DFT results

magnesium titanium tantalum nitride (Mg<sub>2</sub>TiTaN<sub>4</sub>) (P2/m) by r²SCAN → volume of the unit cell (Z = 1) 80.80 Å³
sodium lithium sulfide (Na<sub>3</sub>LiS<sub>4</sub>) (C222) by MACE-MPA-0 (machine-learned potential) → unit cell volume (16 atoms) 425.1 Å³
CuAu-ordered Ga2AsSb (P-4m2) by PET-OMat-S+D3(BJ) (machine-learned potential) → unit cell volume 103.4 Å³, number of formula units Z 1
Mn-Pd-Sn compound Mn<sub>3</sub>Pd<sub>5</sub>Sn<sub>2</sub> (R-3m) by r²SCAN+rVV10 → cell volume (hexagonal axes, 60 atoms) 950.4 Å³
Al4 As5 In4 P1 Sb2 (P1) by GGA-PBEsol → unit cell volume (16 atoms) 421.8 Å³
Ba4IrCuZn2 (P-6m2) by r²SCAN+rVV10 → unit cell volume (8 atoms) 290.9 Å³, volume per atom 36.36 Å³
La4O5Se2 (C2/m) by r²SCAN+rVV10 → volume of the unit cell (22 atoms) 422.4 Å³, volume per atom 19.20 Å³
thallium indium iodide (TlInI<sub>2</sub>) (Pmma) by r²SCAN+rVV10 → unit cell volume 297.4 Å³, number of formula units Z 2
gold antimonide (Au<sub>5</sub>Sb) (R32) by PET-OMAD-S (machine-learned potential) → cell volume (hexagonal axes) 325.6 Å³, number of formula units Z 3
In3GaAs4 (P3m1) by GGA-PBEsol → volume of the unit cell 214.5 Å³, number of atoms in the cell 8
C<sub>11</sub>H<sub>16</sub>Cl<sub>4</sub> (P2<sub>1</sub>) by r²SCAN+rVV10 → unit cell volume (62 atoms) 631.8 Å³
zirconium sulfide (ZrS<sub>3</sub>) (P2<sub>1</sub>/m) by HSE06+D3(BJ) → volume of the unit cell 157.6 Å³, number of formula units Z 2
Hf-Cr-Al compound HfCr<sub>4</sub>Al<sub>3</sub> (P4/mmm) by r²SCAN → unit-cell volume (8 atoms) 119.1 Å³, volume per atom 14.88 Å³
aluminum tin selenide (Al<sub>2</sub>SnSe) (I-42d) by r²SCAN+D3(BJ) → cell volume V (16 atoms) 424.3 Å³
TiMnSe8 (P422) by GGA-PBEsol → volume of the conventional unit cell 205.2 Å³, number of atoms in the cell 10
Y2Ir3CuGe4 (P-4m2) by r²SCAN → volume of the conventional unit cell 176.8 Å³, number of atoms in the cell 10, volume per atom 17.68 Å³
rock-salt TiC by DFT-LDA → volume of the conventional unit cell 77.46 Å³, number of atoms in the cell 8, volume per atom 9.682 Å³
B6 Mn1 O18 Sr6 Y1 (P-1) by r²SCAN+U → cell volume 394.6 Å³, number of formula units Z 1, volume per atom 12.33 Å³
Co-Pt-Cu compound Co<sub>5</sub>Pt<sub>6</sub>Cu (Cmmm) by r²SCAN → unit cell volume (Z = 2) 322.4 Å³
Ca1 Ge1 Li2 O4 (I-42m) by GGA-PBE → cell volume V 182.8 Å³, number of formula units Z 2
vacancy-ordered double perovskite Cs2PtBr6 (Fm-3m) by GGA-PBEsol → volume of the conventional unit cell (Z = 4) 1199 Å³
GeAs2S2Te2 (Pmm2) by r²SCAN → unit cell volume (14 atoms) 359.5 Å³, volume per atom 25.68 Å³
Al2 In3 P2 Sb3 (R3m) by optB88-vdW → volume of the conventional unit cell (hexagonal axes) 901.3 Å³, number of formula units Z 3
LaBiAl2O6 (P4/mmm) by GGA-PBE → conventional cell volume (Z = 1) 110.3 Å³, volume per atom 11.03 Å³
Mg2La3Sn (Cmmm) by GGA-PBEsol → unit cell volume (12 atoms) 354.1 Å³, volume per atom 29.51 Å³
Cs2Se5 (C2/m) by PET-OMAD-S (machine-learned potential) → unit cell volume (14 atoms) 461.6 Å³
Sr3ReH7 (P63/mmc) by MACE-MPA-0 (machine-learned potential) → conventional cell volume 338.2 Å³, number of atoms in the cell 22
cesium yttrium indium iodide (CsYIn<sub>2</sub>I<sub>6</sub>) (R3) by DFT-LDA → cell volume (hexagonal axes, 30 atoms) 1317 Å³
NbCo6Ti5 (Cmmm) by r²SCAN → volume of the conventional unit cell 325.2 Å³, number of formula units Z 2
Ni-Al compound Ni<sub>5</sub>Al<sub>3</sub> (P3m1) by HSE (remark: doubtful) → volume of the conventional unit cell 99.09 Å³, number of formula units Z 1
CdO (F-43m) by MACE-MPA-0 (machine-learned potential) → cell volume V 136.6 Å³, number of formula units Z 4, volume per atom 17.08 Å³
corundum-type In<sub>2</sub>O<sub>3</sub> (R-3c) by PET-MAD-S 1.6+D3(BJ) (machine-learned potential) → unit-cell volume (hexagonal axes) 379.1 Å³, number of formula units Z 6, volume per atom 12.64 Å³